[SevenNet-l3i5 (machine-learned potential)] RbZn2BO3Br2 (R32): unit-cell volume (hexagonal axes) = 664.4 Å³, number of atoms in the cell = 27, volume per atom = 24.61 Å³
[r²SCAN+rVV10] trigonal Cs₃Bi₂I₆Cl₃ (P3̄m1): volume of the conventional unit cell (Z = 1) = 583.2 Å³
[DFT (r2SCAN)] rhombohedral gold oxychloride (R3̄): volume of the conventional unit cell (hexagonal axes, 54 atoms) = 1049 Å³
[r²SCAN+rVV10] antiperovskite Sr3SnO (Pm-3m): unit cell volume = 134.4 Å³, number of formula units Z = 1
[DFT (PBEsol)] tetragonal aluminum niobate (P4̄2₁m): volume of the unit cell = 126.6 Å³, number of formula units Z = 2, volume per atom = 10.55 Å³
[hybrid DFT (HSE06)] orthorhombic Ga₃InNAs₃ (Pmm2): cell volume = 165.2 Å³, number of atoms in the cell = 8
[r²SCAN+D4] tetragonal tantalum sulfide (Ta₉S) (P4/mmm): unit cell volume = 174.1 Å³, number of formula units Z = 1
[HSE06+D3(BJ)] trigonal titanium platinum sulfide (TiPt₃S₈) (P3̄m1): cell volume = 211.0 Å³, number of formula units Z = 1
[MACE-MPA-0 (machine-learned potential)] InAl3P4 (Pm): unit-cell volume = 177.2 Å³, number of formula units Z = 1
[r²SCAN+D3(BJ)] triclinic aluminum indium selenide (AlIn₃Se₁₀) (P1): volume of the conventional unit cell = 381.1 Å³, number of formula units Z = 1, volume per atom = 27.22 Å³
[PBE+D3(BJ)] wurtzite aluminum nitride: unit cell volume (4 atoms) = 41.63 Å³
[rVV10] tetragonal zinc nickel aluminum phosphide (ZnNi₄AlP) (P4/mmm): cell volume V (Z = 1) = 86.17 Å³
[r²SCAN+rVV10] monoclinic NiGe₃S₈F₄₈ (C2/m): unit cell volume (120 atoms) = 1644 Å³
[PET-OMAD-S (machine-learned potential)] KAg2SbSe4 (I-42m): volume of the unit cell = 448.7 Å³, number of formula units Z = 2
[DFT (PBEsol)] trigonal In₂GaSbAs₂ (P3m1): volume of the conventional unit cell (6 atoms) = 170.9 Å³, volume per atom = 28.49 Å³
[r²SCAN+rVV10] Li2BiSbSe4 (C2): unit cell volume (16 atoms) = 381.8 Å³
[DFT (r2SCAN)] tetragonal intermetallic ZrTi₂Ga₅ (I4/mmm): unit cell volume = 259.5 Å³, number of formula units Z = 2
[r²SCAN+rVV10] monoclinic La₆Ge₃SeS₂ (C2/m): unit cell volume (24 atoms) = 689.8 Å³
[PET-OMat-S (machine-learned potential)] triclinic In₃Te₂SeS (P1̄): conventional cell volume = 398.6 Å³, number of formula units Z = 2
[DFT (r2SCAN)] hexagonal intermetallic Cu₂AgSn (P6̄m2): unit-cell volume (Z = 1) = 70.91 Å³, volume per atom = 17.73 Å³
[DFT (PBEsol)] orthorhombic titanium vanadium oxide (TiVO₄) (Cmmm): cell volume V (12 atoms) = 120.5 Å³, volume per atom = 10.04 Å³
[DFT (r2SCAN)] tetragonal intermetallic Au₂In₃Ga (P4̄m2): cell volume V (6 atoms) = 135.5 Å³
[PET-MAD-S 1.6 (machine-learned potential)] rhombohedral In₆GaP₂Sb₅ (R3m): unit cell volume (hexagonal axes, Z = 3) = 1319 Å³
[DFT (PBE)] Zr18Ni2Ge3Si (Pmmm): unit-cell volume (24 atoms) = 482.9 Å³